First-principles data

compound & space group & case & method & remark & calculated bandgap [eV] \\
\hline
Cs5Au2OI & Immm & - & HSE06 & - & 2.00 \\
TlLa2AgS4 & Cmcm & - & r2SCAN+rVV10 & - & 1.54 \\
RbK2OsO4 & I-4m2 & - & HSE06 & doubtful: the run may have ended in a false, metastable or unconverged electronic or spin state & 0.00 \\
MgNi2Al & P4/mmm & +0.75% uniaxial strain along [110] & AM05 & - & 0.00 \\
In3AlAs4 & Pmm2 & - & HSE06 & - & 0.87 \\
ZrPb2 & I4/mcm & - & r2SCAN & - & 0.00 \\
SbSeCl & C2/m & freestanding sheet, 2 layers & HSE06+D3 & - & 1.68 \\
K4AmP2S8 & Ibam & - & r2SCAN+rVV10 & - & 0.94 \\